Computed values

1. V4Os3Co (P4/mmm, #123): r2SCAN meta-GGA (remark: another spin order may be lower) total magnetic moment 4.18 μB per formula unit
2. SrMn2P2 (Fmmm, #69): PBEsol+SOC (remark: another spin order may be lower) magnetic moment per formula unit 2.72 μB
3. lithium gallium telluride (P-3m1, #164): r²SCAN+rVV10 net moment per formula unit 0.00 μB
4. K3BiMn2O6 (Fddd): PBE+U total spin moment 0.00 μB/formula unit
5. Zn2MnTe3 (P3m1, #156): r²SCAN+rVV10 total magnetic moment 0.00 μB/formula unit
6. Lu2W2O9 (Cmce, #64): r²SCANh magnetic moment per formula unit 0.00 μB
7. Sc2In2C (P-3m1, #164): r²SCAN+rVV10 magnetic moment per formula unit 0.00 μB
8. Na12Co4GeO4(CO3)4(PO4)3 (P1, #1): r²SCAN+U (remark: the magnetic order is undecided) total spin moment per formula unit 1.00 μB
9. alpha-lithium iridate (C2/m, #12): vdW-DF-cx magnetic moment per formula unit 0.97 μB
10. iron(II) molybdate (I41md, #109): r²SCAN+U magnetic moment 0.00 μB/formula unit
11. Li9Ti20N30 (C2, #5): r2SCAN meta-GGA net moment per formula unit 0.00 μB
12. KEu4F10 (I4/m): r2SCAN meta-GGA total magnetic moment 27.0 μB/formula unit
13. FeCo5 (P-3m1, #164): r2SCAN meta-GGA magnetic moment 12.38 μB/formula unit
14. SrMg4Pd (Cmcm, #63): r2SCAN meta-GGA magnetic moment per formula unit 0.00 μB
15. MnCd3O4 (Pmmm): HSE06 hybrid DFT (remark: not the ground state) total spin moment per formula unit 5.00 μB
16. Ce2BiAlO6 (P4/mmm, #123): DFT (PBEsol) (remark: another spin order may be lower) net moment 2.38 μB/formula unit
17. Pu2AsON (P3m1): r2SCAN meta-GGA total magnetic moment 8.0 μB/formula unit
18. CoAlO3 (R-3): r²SCAN+U total magnetic moment 0.00 μB/formula unit
19. CoGaCrO4 (P4122, #91): r²SCAN+U magnetic moment 0.00 μB per formula unit
20. CaRh6As3Te (P-6m2, #187): DFT (PBEsol) total spin moment 0.00 μB/formula unit
21. Mo4CoNi (R-3m, #166): DFT (PBE) (remark: doubtful) total magnetic moment per formula unit 0.24 μB
22. CsCoCrSe3 (Cmcm, #63): r²SCAN+rVV10 total magnetic moment 0.00 μB/formula unit
23. Rb4NaLi3O4 (P-42m): r2SCAN meta-GGA net magnetic moment 0.00 μB per formula unit
24. Rb2LiMoF6 (Fm-3m, #225): RPBE (remark: other calculations of this phase find no net moment) magnetic moment 3.0 μB/formula unit
25. CuAu-type NiPt: revPBE magnetic moment 1.13 μB/formula unit
26. NpGa2 (P6/mmm): r²SCAN-L (remark: other calculations of this phase find no net moment) magnetic moment per formula unit 3.80 μB
27. Hf4NiBi2 (I4/mcm, #140): r2SCAN meta-GGA magnetic moment 0.00 μB per formula unit
28. L10 PtCd: r2SCAN meta-GGA net moment 0.00 μB/formula unit
29. AgScP2Se6 (P-31c): r²SCAN+D4 net magnetic moment 0.00 μB/formula unit
30. cubic inverse perovskite Ca3GeO: DFT (PBE) total spin moment per formula unit 0.00 μB
31. La2Fe2Si2N (C2/m, #12): r2SCAN meta-GGA net moment 0.00 μB/formula unit
32. Ca3PtN (Pnma, #62): r2SCAN meta-GGA total magnetic moment 0.00 μB/formula unit